Calculated properties

* intermetallic Cd3Cu (space group Pmm2, orthorhombic): r²SCAN+D4 unit cell volume (Z = 1) 72.77 Å³